Calculated properties

HSE06 with spin-orbit coupling run on K4Pd2PoSe2S in Cm finished: HSE06 spin-splitting energy ΔE at the CBM = 133 meV, HSE06 VBM valley splitting = 0.000 meV, direct–fundamental bandgap difference ΔEg in HSE06 with SOC = 0.42 eV